r²SCAN predicts that Ca3LaMnBi5 (P4/nmm) has a unit cell volume (20 atoms) of 652.6 Å³ and a volume per atom of 32.63 Å³.
PBE+D3(BJ) gives 2H beta-gallium(II) selenide a unit cell volume of 197.3 Å³, a number of atoms in the cell of 8 and a volume per atom of 24.66 Å³.